First-principles data

Task: estimate the r2SCAN result for Ga2Al3N3P2 [R3m].
Answer: formation energy -0.72 eV atom⁻¹